Computed values

When V₄C₂N [P2₁/m] is calculated with DFT (r2SCAN), the unit-cell volume (Z = 2) is 137.1 Å³. We ran DFT (r2SCAN) on Hg₂Mg₃Se₃Te₂ [Cm] and found that its unit-cell volume is 602.6 Å³ and its number of formula units Z is 2. We ran DFT (r2SCAN) on Y4O4S3 [Amm2] and found that its unit-cell volume (22 atoms) is 372.2 Å³. When BiBr [C2/m] is calculated with r2SCAN+D3(BJ), the unit-cell volume (Z = 8) is 560.8 Å³. We ran DFT (r2SCAN) on Zn₃HfO₅ [P6₃/mmc] and found that its unit-cell volume (Z = 2) is 213.7 Å³. We ran DFT (r2SCAN) on BaUO3 [Pnma] and found that its unit-cell volume (20 atoms) is 345.0 Å³ and its volume per atom is 17.25 Å³. We ran DFT (r2SCAN) on TiInC [P3m1] and found that its unit-cell volume is 88.26 Å³ and its number of atoms in the cell is 6. We ran GFN1-xTB (tight binding) on 3R-NbS₂ [R3m] and found that its unit-cell volume (hexagonal axes) is 143.4 Å³ and its number of atoms in the cell is 9. We ran PET-OMat-S (machine-learned potential) on VCoGe [P-43m] and found that its unit-cell volume (Z = 4) is 174.7 Å³. We ran DFT (r2SCAN) on Cu2Si2O5 [P-1] and found that its unit-cell volume is 266.6 Å³, its number of atoms in the cell is 18 and its volume per atom is 14.81 Å³. We ran PET-MAD-S 1.6 (machine-learned potential) on Ba2HfZrF12 [C222] and found that its unit-cell volume is 476.6 Å³ and its number of formula units Z is 2. When Bi2Te3-type In2Te3 [R-3m] is calculated with rVV10, the unit-cell volume (hexagonal axes) is 483.1 Å³ and the number of atoms in the cell is 15. When Ca3AuIn3Si2 [P-62m] is calculated with DFT (r2SCAN), the unit-cell volume is 207.5 Å³, the number of atoms in the cell is 9 and the volume per atom is 23.05 Å³. When LiMg14Zr [Amm2] is calculated with PET-OMat-S (machine-learned potential), the unit-cell volume is 719.5 Å³ and the number of atoms in the cell is 32. When Hf₂TaSn [Ama2] is calculated with DFT-PBEsol, the unit-cell volume (16 atoms) is 319.7 Å³. We ran r2SCAN+rVV10 on Mn2I3Br [P3m1] and found that its unit-cell volume (6 atoms) is 190.3 Å³ and its volume per atom is 31.72 Å³. When Zr₂AlC [R-3m] is calculated with DFT (r2SCAN), the unit-cell volume (hexagonal axes, 12 atoms) is 207.5 Å³. When HgP₂ [P-3m1] is calculated with r2SCAN+D4, the unit-cell volume (Z = 1) is 69.27 Å³. We ran PET-OMat-S (machine-learned potential) on K2TiBr4Cl2 [I4/mmm] and found that its unit-cell volume (18 atoms) is 570.5 Å³ and its volume per atom is 31.70 Å³. We ran r2SCAN+U on GeWF₆ [R-3] and found that its unit-cell volume (hexagonal axes) is 361.2 Å³ and its number of atoms in the cell is 24. When ScWO₄ [C2/m] is calculated with r2SCANh, the unit-cell volume (24 atoms) is 319.9 Å³. When Al₃As₂Sb [P3m1] is calculated with DFT-PBE, the unit-cell volume (6 atoms) is 154.0 Å³. We ran DFT (LDA) on ZrHfO4 [Pc] and found that its unit-cell volume is 134.6 Å³ and its number of formula units Z is 2. When HfNbN2 [Ama2] is calculated with PET-MAD-S 1.6 (machine-learned potential), the unit-cell volume (Z = 8) is 354.5 Å³ and the volume per atom is 11.08 Å³.